Within DD-RSH-CAM, interstitial Pd in β-Si3N4 (space group P63/m) is found to have a transition level above valence band (+2/+1) of 0.91 eV, a transition level below conduction band (+2/+1) of 6.00 eV, a transition level above valence band (+1/0) of 2.86 eV, a transition level below conduction band (+1/0) of 4.06 eV, a transition level above valence band (0/-1) of 6.07 eV and a transition level below conduction band (0/-1) of 0.85 eV.
Within r²SCAN with spin–orbit coupling, free carriers (electrons) in CaAs3 (space group P-1, triclinic) (remark: The undoped crystal's own electrons and holes change the coefficient by 10 μV/K or more up to 10¹⁹ per cm³ at 300 K, up to 10²⁰ at 600 K and up to 10²⁰ at 900 K, and the second set's often at heavier doping and lower temperature too. Those values, of which some even have their sign reversed, hang on the overlap, and on giving electrons and holes the same relaxation time. r2SCAN can close a real gap) is found to have a highest power factor over relaxation time (300 K) of 6.6 ×10¹⁰ W/(m K² s), a highest power factor over relaxation time (600 K) of 23 ×10¹⁰ W/(m K² s) and a highest power factor over relaxation time (900 K) of 45 ×10¹⁰ W/(m K² s).
monolayer MoSe2 on Al(100) was studied in r²SCAN+rVV10, where its unrelaxed work of separation equals 0.427 J/m², its spacing equals 3.11 Å, its work function of the contact equals 4.39 eV and its change of vacuum level on adding the sheet equals 0.113 eV.
Within HSE06, half-Heusler TiPtGe (space group F-43m) (+2.4% shear strain between [001] and [110]) is found to have a calculated smallest direct gap of 2.511 eV, a hole mass (harmonic mean over directions) of 0.599 m_e, an energy relative to the unstrained cell of 2.957 meV/atom and a shear stress of 2.269 GPa.